When Cu2Ni2O16VW3 in P1 is calculated with r2SCAN, the cell volume (Z = 1) is 247.9 Å³ and the volume per atom is 10.33 Å³.
When CaS2O6 in R3 is calculated with rVV10, the volume of the conventional unit cell (hexagonal axes, Z = 3) is 459.0 Å³.
We ran r2SCAN on Si2TiZr in Pmn21 and found that its volume of the unit cell is 129.8 Å³, its number of formula units Z is 2 and its volume per atom is 16.23 Å³.
We ran SevenNet-0 (machine-learned potential) on Al2OS5Si2 in Cm and found that its volume of the conventional unit cell (20 atoms) is 367.5 Å³.
When AlCo2Rh2Ti2Zn in Imma is calculated with MACE-MPA-0 (machine-learned potential), the unit cell volume is 427.1 Å³ and the number of formula units Z is 4.
When MgSe4W in P2/c is calculated with HSE06, the unit cell volume (12 atoms) is 283.4 Å³.
When C3Si2Ti in P63mc is calculated with PBEsol, the cell volume (12 atoms) is 134.0 Å³.
We ran HSE06 on Ge2NbPt2 in I4/mmm and found that its cell volume (10 atoms) is 164.8 Å³.
We ran r2SCAN on Br6Cs2KMo in Fm-3m and found that its unit cell volume is 1487 Å³ and its number of formula units Z is 4.
When HfMoO4 in Cmmm is calculated with r2SCAN0, the volume of the unit cell is 142.8 Å³ and the number of formula units Z is 2.
We ran r2SCAN+rVV10 on Pb3Sn2GeTe6 in P-3m1 and found that its cell volume V (Z = 1) is 383.6 Å³.
When As4In7PSb2 in R3m is calculated with SevenNet-l3i5 (machine-learned potential), the unit cell volume (hexagonal axes) is 1306 Å³ and the number of atoms in the cell is 42.